| Formula | Symmetry | Method | Remark | Result |
|---|---|---|---|---|
| hexagonal Al1 La1 Pd1 | P-6m2 | rev-vdW-DF2 | - | unit cell volume (Z = 1) 69.76 Å³ |
| tetragonal Ag1 Au1 Mg1 | I4mm | r²SCAN | - | unit cell volume (Z = 2) 105.5 Å³ |
| tetragonal Co1 Mn1 Sb1 | I-4m2 | PBEsol | not the ground state | conventional cell volume (Z = 2) 95.49 Å³ |
| tetragonal Nb3 S2 | I4/mmm | r2SCAN+D3(BJ) | - | unit cell volume 169.3 Å³; number of atoms in the cell 10 |
| tetragonal O1 Se1 Zn2 | I-42d | r²SCAN | - | unit cell volume (16 atoms) 263.5 Å³ |
| hexagonal Hg1 S2 Zn1 | P6₃mc | vdW-DF2 | - | volume of the conventional unit cell 207.7 Å³; number of formula units Z 2 |
| tetragonal Co1 Mo8 Ru4 W2 | P4₂/mnm | PBE | - | volume of the unit cell (30 atoms) 450.0 Å³ |
| orthorhombic K1 Na2 S2 Sb1 Se2 | Fmm2 | PBEsol | - | unit cell volume (32 atoms) 840.0 Å³; volume per atom 26.25 Å³ |